{"compound": "ScRuSi", "space_group": "P-62m", "method": "the RPA on formation and cohesion (on r2SCAN's orbitals)", "atomisation energy per atom within the random phase approximation (RPA) [eV/atom]": 5.90, "ΔE_f^RPA [eV/atom]": -0.91}
{"compound": "BaCaMgP2", "space_group": "Cmc21", "method": "the RPA on formation and cohesion (on r2SCAN's orbitals)", "atomisation energy per atom within the random phase approximation (RPA) [eV/atom]": 3.53, "ΔE_f^RPA [eV/atom]": -1.24}
{"compound": "SrCa2Sb2", "space_group": "P-3m1", "method": "the RPA on formation and cohesion (on r2SCAN's orbitals)", "atomisation energy per atom within the random phase approximation (RPA) [eV/atom]": 3.20, "ΔE_f^RPA [eV/atom]": -1.18}
{"compound": "BaTaO3", "space_group": "Pm-3m", "method": "the RPA on formation and cohesion (on r2SCAN's orbitals)", "atomisation energy per atom within the random phase approximation (RPA) [eV/atom]": 6.56, "ΔE_f^RPA [eV/atom]": -3.11}
{"compound": "Hf2Zr2CN3", "space_group": "R-3m", "method": "the RPA on formation and cohesion (on r2SCAN's orbitals)", "atomisation energy per atom within the random phase approximation (RPA) [eV/atom]": 7.41}